Calculated properties

[r2SCAN with hybrid band edges] amorphous B0.8Sc0.2O1.5 on 4H-SiC (remark: a learned potential made the glass): hole injection barrier = 2.785 eV